When CuCo2Sn2 (Pmma) ((100) biaxial strain, ε∥ = +1.6%, ε⊥ = 0) is calculated with optB88-vdW, the density of electronic states g(E) within roughly 0.2 eV on either side of the Fermi level is 0.700 states/eV per atom, the DOS spin polarization near EF is -18.78 % and the maximum spin magnetic moment on a single atom is 0.367 μB.

We ran r2SCAN+rVV10 on Fr2NbSCl5 (I4mm) and found that its dE_g/dP is -53.3 meV/GPa, its calculated hydrostatic deformation potential of the gap (dE_g/dlnV) is 0.80 eV, its calculated volume deformation potential of the minimum direct band gap is 0.70 eV and its incompressibility K is 15.1 GPa.

We ran r2SCAN+rVV10 on VS2 (P6_3mc) and found that its Pugh's ductility index (B/G) is 1.62, its longitudinal acoustic velocity is 4.94 km s⁻¹, its S-wave velocity VS is 2.87 km s⁻¹, its average sound velocity is 3.19 km s⁻¹, its T_Debye is 365 K and its κL,min is 0.88 W/(m·K).

When BaMg2BiSb (P3m1) is calculated with r2SCAN+rVV10, the compression modulus is 39 GPa.

When LiAg2AsSe4 (I-4) is calculated with r2SCAN+rVV10, the average volume of lithium atoms by Bader partitioning is 3.6 Å^3, the average volume of silver atoms by Bader partitioning is 23.5 Å^3, the average volume of arsenic atoms by Bader partitioning is 18.2 Å^3 and the average volume of selenium atoms by Bader partitioning is 32.1 Å^3.

We ran r2SCAN+rVV10 on Sn(SO4)2 (C2/m) and found that its average QTAIM charge of Sn is 2.68 e, its average QTAIM charge of S is 4.00 e and its average QTAIM charge of O is -1.33 e.

When ZnTe6O13 (R-3) is calculated with r²SCAN, the ΔEf is -1.12 eV/atom.

We ran r²SCAN on Sr2Pd2Ge3 (Cmcm) and found that its ωp is 2.64 eV, its square root of the mean-square Fermi velocity is 3.56 ×10⁵ m/s, its ρλ is 27.2 ×10⁻¹⁶ Ω m², its minimum plasma frequency is 1.75 eV, its maximum Drude plasma frequency is 3.08 eV and its ρλ along the most favorable axis is 21.1 ×10⁻¹⁶ Ω m².